Computed values

We ran DFT-r2SCAN on RhVO<sub>4</sub> (space group Cmcm) and found that its ε<sub>inf</sub> is 7.03, its phonon contribution to the static permittivity is 2.65, its refractive index is 2.65, its optical birefringence is 0.156, its R (below E<sub>g</sub>) is 0.204 and its electronic polarisability is 11.5 Å³ per formula unit.
When crawfordite (Na<sub>3</sub>Sr(CO<sub>3</sub>)(PO<sub>4</sub>)) is calculated with DFT-r2SCAN, the ε<sub>inf</sub> is 2.42, the phonon contribution to the static permittivity is 6.63, the refractive index is 1.55, the optical birefringence is 0.037, the R (below E<sub>g</sub>) is 0.047 and the electronic polarisability is 12.6 Å³ per formula unit. As measured, Na3Sr(CO3)(PO4) (P21) has a refractive index of 1.565 (crawfordite, at 589 nm, greatest principal value, natural sample, about 0.81 Sr per formula).
We ran r2SCAN+U and HSE06 on FeV<sub>2</sub>Se<sub>4</sub> (space group Cm) and found that its ε<sub>inf</sub> is 12.4, its phonon contribution to the static permittivity is 6.78, its refractive index is 3.53, its optical birefringence is 0.463, its R (below E<sub>g</sub>) is 0.312 and its electronic polarisability is 26.5 Å³ per formula unit.
When BaLaCuTeS2 (space group Cmcm) is calculated with r2SCAN and r2SCAN+rVV10, the ε<sub>inf</sub> is 6.08, the phonon contribution to the static permittivity is 7.13, the refractive index is 2.47, the optical birefringence is 0.249, the R (below E<sub>g</sub>) is 0.179 and the electronic polarisability is 26.3 Å³ per formula unit.
We ran DFT-HSE06 on Sn<sub>2</sub>P<sub>2</sub>Se<sub>6</sub> (space group P2<sub>1</sub>/c) and found that its ε<sub>inf</sub> is 9.40, its refractive index is 3.07, its optical birefringence is 0.191, its R (below E<sub>g</sub>) is 0.258 and its electronic polarisability is 45.5 Å³ per formula unit.
We ran DFT-HSE06 on Pb2(SO4)F2 (space group C2/c) and found that its ε<sub>inf</sub> is 3.37, its refractive index is 1.83, its optical birefringence is 0.007, its R (below E<sub>g</sub>) is 0.087 and its electronic polarisability is 13.7 Å³ per formula unit. Experimentally, it has a refractive index of 1.897 (grandreefite, single crystal, at 589 nm, greatest principal value).
When Sr2MgS3 (space group Pnma) is calculated with DFT-HSE06, the ε<sub>inf</sub> is 4.31, the refractive index is 2.08, the optical birefringence is 0.022, the R (below E<sub>g</sub>) is 0.123 and the electronic polarisability is 18.5 Å³ per formula unit.
We ran DFT-HSE06 on Sr<sub>4</sub>Hf<sub>3</sub>O<sub>10</sub> (space group Cmce) and found that its ε<sub>inf</sub> is 3.75, its refractive index is 1.94, its optical birefringence is 0.018, its R (below E<sub>g</sub>) is 0.102 and its electronic polarisability is 27.8 Å³ per formula unit.
We ran DFT-HSE06 on elpasolite Cs<sub>2</sub>KScCl<sub>6</sub> (space group Fm-3m) and found that its ε<sub>inf</sub> is 2.62, its refractive index is 1.62, its optical birefringence is 0.000, its R (below E<sub>g</sub>) is 0.056 and its electronic polarisability is 26.4 Å³ per formula unit.
We ran DFT-r2SCAN on KAuF6 (space group R-3m) (remark: has imaginary modes) and found that its ε<sub>inf</sub> is 2.45, its refractive index is 1.57, its optical birefringence is 0.056, its R (below E<sub>g</sub>) is 0.049, its electronic polarisability is 9.40 Å³ per formula unit and its highest infrared-active longitudinal optical mode frequency is 661 cm^-1.
When CsCl-type CsI (space group Pm-3m) is calculated with DFT-PBE, the ε<sub>inf</sub> is 3.20. When it is measured, the electronic permittivity is 3 (mid-infrared, as embedding medium).
We ran DFT-HSE06 on RbScO<sub>2</sub> (space group R-3m) and found that its ε<sub>inf</sub> is 3.54, its refractive index is 1.88, its optical birefringence is 0.098, its R (below E<sub>g</sub>) is 0.094 and its electronic polarisability is 6.41 Å³ per formula unit.